Formula & Symmetry & Method & Average nearest-neighbor distance around Pb (CN = 6) [angstrom] \\
\hline
Li2Sn3PbCl10 & P1 & PBEsol & 2.867 \\